Formula & Space group & Case & Theory & Remark & Result \\
\hline
Sr2LaYS4 & P2/m & - & HSE06 hybrid DFT & - & theoretical electronic band gap 0.00 eV \\
C$_{10}$H$_8$N$_4$O$_6$V & P2$_1$, No. 4 & - & HSE06 hybrid DFT & - & theoretical direct gap E$_g$^dir 3.33 eV \\
HfAgSi & P$\bar{6}$m2, No. 187 & - & r2SCAN meta-GGA & - & density of states at the Fermi level with spin-orbit coupling 0.48 per eV per atom \\
Rb6CrP4 & P63mc & - & r2SCAN+rVV10 & - & shortest Cr–P distance 2.19 Å; shortest Rb–P distance 3.32 Å \\
SrNiSn$_3$ & I4mm, No. 107 & sulfur dissolved at low concentration & r2SCAN meta-GGA & it replaces Sn; with a chemical potential of -0.03 eV for the replaced atom & ΔH$_{sol}$ (elemental solute reference) -1.26 eV \\
Ba$_3$V$_2$O$_8$(01$\bar{1}$2) with a ScGe$_2$(010) overlayer & - & - & r2SCAN+rVV10 & this method failed a lab check: work of separation & interface separation energy 1.01 J/m² \\
Pb16Ti15WO48 & I4mm & - & r2SCAN meta-GGA & the magnetic order is undecided & largest atom-resolved magnetic moment 0.20 μB; μ_0M_s 0.01 T; magnitude of the spin polarisation P at the Fermi energy 31 %; energy of the lowest non-ferromagnetic order relative to the ferromagnetic state 0.0 meV per magnetic atom \\
VTe$_4$I & P$\bar{1}$, No. 2 & - & r2SCAN+rVV10 & - & electron affinity (EA) of a single layer 4.51 eV; layer thickness z$_{max}$ − z$_{min}$ from atomic coordinates 4.36 Å; centre-to-centre layer separation in the crystal 6.84 Å; shortest interlayer contact distance d$_{min}$ 3.74 Å \\
Ca$_{16}$Mg$_3$Sn$_{13}$ & Amm2, No. 38 & 119Sn nuclear gamma resonance (NGR) spectrum & r2SCAN meta-GGA & - & average Mössbauer isomer shift (IS) referenced to CaSnO$_3$ or SnO$_2$ 1.92 mm/s \\
MnGaSn & I4/mmm, No. 139 & - & r2SCAN meta-GGA & - & N(E$_F$) 0.45 per eV per atom \\
C$_{10}$H$_{14}$O$_4$Pd & P$\bar{1}$, No. 2 & - & MVS & - & theoretical min. direct gap 2.353 eV \\
AgTaO3/Ca0.5Ba0.5TiO3 interface, coherently strained to (001)-oriented Ca0.5Ba0.5TiO3 & - & - & a dielectric-dependent hybrid with spin–orbit coupling & - & VBO (AgTaO3 relative to Ca0.5Ba0.5TiO3) 0.296 eV; theoretical bandgap of AgTaO$_3$ 3.287 eV; theoretical bandgap of Ca0.5Ba0.5TiO3 3.390 eV \\